Calculated properties

ordered Cd0.25Zn0.75Se in No. 215 / PBEsol, with HSE06's band energies / acoustic-mode share of the resistance to electron transport, to the nearest 5 percent: 0.00 % / electron momentum relaxation time: 61 fs / μn from full matrix elements, maximum over axes: 790 cm² V⁻¹ s⁻¹ / thermopower magnitude at an electron density of 10¹⁸ cm⁻³ from the same model: 210 μV/K / electron density-of-states effective mass (HSE06): 0.13 m0 / acoustic-phonon contribution to the hole resistivity, to the nearest 5%: 5 %